Within r²SCAN, LiCa2AtO6 (R-3) is found to have a size of the O NMR quadrupolar coupling CQ of 8.14 MHz and a highest ν_NQR(O) of 2.44 MHz. CoRh3 (Imm2) was studied in r²SCAN, where its formation enthalpy equals 0.0 eV per atom.